BEEF-vdW predicts that titanium trisulfide (P21/m) has a volume of the conventional unit cell of 160.5 Å³ and a number of atoms in the cell of 8.